Simulation summary

## monoclinic SrMn$_{2}$F$_{6}$ (010) surface (space group C2/m), 8.1 Å film
HSE06 results
remark: not the ground state
magnetization M: 1.11 μB/atom

## Co4NiCu (space group P3m1)
LDA results
magnetization M: 1.15 μB/atom

## tetragonal CsF$_{2}$ (space group I4/mmm)
r²SCAN results
magnetization M: 0.00 μB/atom

## cubic Fe$_{3}$Ge (space group Pm$\bar{3}$n)
r²SCAN results
magnetization M: 2.00 μB/atom
observed: Fe3Ge (ε (hexagonal), P63/mmc): saturation moment per atom 1.65 μB